Calculated properties

L10 CoPt in P4/mmm, +2% uniaxial strain along [001] by PBEsol+DMFT -> Sommerfeld constant 47.04 mJ/(mol K²)
Au5MnPd12 in C2/m, #12 by r2SCAN meta-GGA -> E_hull 7 meV atom⁻¹, cohesive energy (E_coh) 4.01 eV atom⁻¹, electronic DOS g(EF) 0.93 per eV per atom, band-structure Sommerfeld coefficient γ_band 39.2 mJ/(mol K²), crystallographic density Dx 13.68 g/cm3, energy of formation including the spin-orbit interaction -0.150 eV atom⁻¹
AsPt5Ti in P4/mmm, #123 by r2SCAN meta-GGA -> E_hull 48 meV atom⁻¹, cohesive energy (E_coh) 5.77 eV atom⁻¹, electronic DOS g(EF) 0.67 per eV per atom, band-structure Sommerfeld coefficient γ_band 11.13 mJ/(mol K²), crystallographic density Dx 16.33 g/cm3, energy of formation including the spin-orbit interaction -0.601 eV atom⁻¹
L12 GeNi3 by PBEsol+DMFT -> Sommerfeld constant 7.832 mJ/(mol K²)
InO2W in C2/m, #12 by r²SCAN+U -> E_hull 268 meV atom⁻¹, electronic DOS g(EF) 0.18 per eV per atom, band-structure Sommerfeld coefficient γ_band 1.68 mJ/(mol K²), crystallographic density Dx 9.28 g/cm3, density of states at the Fermi level with spin-orbit coupling 0.17 per eV per atom
FeIn2O8Pu in Cmmm, #65 by r²SCAN+U -> phonon entropy Sph(50 K) 18 J/(mol K), phonon entropy Sph(100 K) 66 J/(mol K), phonon entropy Sph(200 K) 169 J/(mol K), phonon entropy Sph(298 K) 256 J/(mol K), phonon entropy Sph(600 K) 439 J/(mol K), phonon entropy Sph(1000 K) 586 J/(mol K)
Co3GaSc2 in R-3m, #166 by PBEsol+DMFT -> Sommerfeld constant 19.506 mJ/(mol K²)
HoRh2Ge2 in I4/mmm by r2SCAN meta-GGA -> E_hull 0.0 meV atom⁻¹, electronic DOS g(EF) 0.47 per eV per atom, band-structure Sommerfeld coefficient γ_band 5.60 mJ/(mol K²), crystallographic density Dx 9.95 g/cm3
LaIr2 in Fd-3m by r2SCAN meta-GGA -> phonon entropy Sph(50 K) 20.1 J/(mol K), phonon entropy Sph(100 K) 55.2 J/(mol K), phonon entropy Sph(200 K) 101.4 J/(mol K), phonon entropy Sph(298 K) 130.2 J/(mol K), phonon entropy Sph(600 K) 181.8 J/(mol K), phonon entropy Sph(1000 K) 219.9 J/(mol K)
Al3Cr in Pmmn, #59 by r2SCAN meta-GGA -> E_hull 22 meV atom⁻¹, cohesive energy (E_coh) 3.74 eV atom⁻¹, electronic DOS g(EF) 0.25 per eV per atom, band-structure Sommerfeld coefficient γ_band 2.40 mJ/(mol K²), crystallographic density Dx 3.75 g/cm3
Au2Cu4Ni3 in C2/m, #12 by r2SCAN meta-GGA -> E_hull 73 meV atom⁻¹, cohesive energy (E_coh) 4.00 eV atom⁻¹, electronic DOS g(EF) 0.53 per eV per atom, band-structure Sommerfeld coefficient γ_band 11.34 mJ/(mol K²), crystallographic density Dx 12.21 g/cm3, energy of formation including the spin-orbit interaction 0.027 eV atom⁻¹
Ba2Pd6SnZn in C2/m, #12 by r2SCAN meta-GGA -> E_hull 64 meV atom⁻¹, cohesive energy (E_coh) 3.92 eV atom⁻¹, electronic DOS g(EF) 0.29 per eV per atom, band-structure Sommerfeld coefficient γ_band 6.8 mJ/(mol K²), crystallographic density Dx 8.00 g/cm3, energy of formation including the spin-orbit interaction -0.579 eV atom⁻¹
GaGe2Si in I-42d, #122 by r2SCAN meta-GGA -> E_hull 103 meV atom⁻¹, cohesive energy (E_coh) 3.71 eV atom⁻¹, electronic DOS g(EF) 0.50 per eV per atom, band-structure Sommerfeld coefficient γ_band 4.76 mJ/(mol K²), crystallographic density Dx 4.54 g/cm3
BNiPd in P2_1/m, #11 by r2SCAN meta-GGA -> E_hull 83 meV atom⁻¹, cohesive energy (E_coh) 5.18 eV atom⁻¹, electronic DOS g(EF) 0.45 per eV per atom, band-structure Sommerfeld coefficient γ_band 3.18 mJ/(mol K²), crystallographic density Dx 9.27 g/cm3
Ge2La6NiS14 in P3, #143 by r2SCAN meta-GGA -> phonon entropy Sph(50 K) 74 J/(mol K), phonon entropy Sph(100 K) 239 J/(mol K), phonon entropy Sph(200 K) 524 J/(mol K), phonon entropy Sph(298 K) 727 J/(mol K), phonon entropy Sph(600 K) 1109 J/(mol K), phonon entropy Sph(1000 K) 1398 J/(mol K)
CGeTaTi in P-6m2, #187 by r2SCAN meta-GGA -> E_hull 10 meV atom⁻¹, cohesive energy (E_coh) 6.75 eV atom⁻¹, electronic DOS g(EF) 0.54 per eV per atom, band-structure Sommerfeld coefficient γ_band 5.08 mJ/(mol K²), crystallographic density Dx 9.52 g/cm3, energy of formation including the spin-orbit interaction -0.719 eV atom⁻¹
MgN2Zr in I4_1/amd, #141 by r²SCAN, quasi-harmonic to first order, at constant pressure, with the electrons' part, if any -> heat capacity at constant pressure at room temperature (r2SCAN) 78.0 J/(mol K)
AsGa4P2Sb in P-42m, #111 by PET-OMAD-S (machine-learned potential) -> minimum optical phonon frequency ω_min at the Γ point (imaginary modes negative) 69.17 cm^-1, direction-averaged CLTE at room temperature 6.675 ppm/°C, Gruneisen gamma at room temperature 0.791, Cp at room temperature 183.68 J/(mol K), third-law entropy at 298.15 K 253.20 J/(mol K)
AsNaTe2Zr2 in R-3m, #166 by r²SCAN+rVV10 -> E_hull 0.0 meV atom⁻¹, cohesive energy (E_coh) 4.77 eV atom⁻¹, electronic DOS g(EF) 0.30 per eV per atom, band-structure Sommerfeld coefficient γ_band 4.26 mJ/(mol K²), crystallographic density Dx 5.95 g/cm3, energy of formation including the spin-orbit interaction -1.236 eV atom⁻¹
Cu3GeO4 in Pmn21 by r2SCAN meta-GGA -> isochoric molar heat capacity at 50 K 43.2 J/(mol K), isochoric molar heat capacity at 100 K 87.2 J/(mol K), isochoric molar heat capacity at 200 K 136.8 J/(mol K), isochoric molar heat capacity at 298 K 161.6 J/(mol K), isochoric molar heat capacity at 600 K 188.0 J/(mol K), isochoric molar heat capacity at 1000 K 195.2 J/(mol K)
TaMo2Fe9 in R-3m by r2SCAN meta-GGA -> E_hull 212 meV atom⁻¹, cohesive energy (E_coh) 4.93 eV atom⁻¹, electronic DOS g(EF) 0.80 per eV per atom, band-structure Sommerfeld coefficient γ_band 22.7 mJ/(mol K²), crystallographic density Dx 9.34 g/cm3, energy of formation including the spin-orbit interaction 0.166 eV atom⁻¹
AgMnCr4S8 in F-43m by r2SCAN meta-GGA -> phonon entropy Sph(50 K) 27 J/(mol K), phonon entropy Sph(100 K) 99 J/(mol K), phonon entropy Sph(200 K) 252 J/(mol K), phonon entropy Sph(298 K) 370 J/(mol K), phonon entropy Sph(600 K) 599 J/(mol K), phonon entropy Sph(1000 K) 776 J/(mol K)
Ca2La3Rh2 in C2/m, #12 by r2SCAN meta-GGA -> E_hull 30 meV atom⁻¹, cohesive energy (E_coh) 4.30 eV atom⁻¹, electronic DOS g(EF) 0.63 per eV per atom, band-structure Sommerfeld coefficient γ_band 10.36 mJ/(mol K²), crystallographic density Dx 5.47 g/cm3
Sc2C in P-3m1 by r²SCAN, harmonic -> ratio of the frequencies just above and just below the lowest phonon gap in r2SCAN (1 for a gapless spectrum) 1.16, E_ZPE (r2SCAN) 55.9 meV atom⁻¹, r2SCAN vibrational entropy at 298 K 61.8 J/(mol K)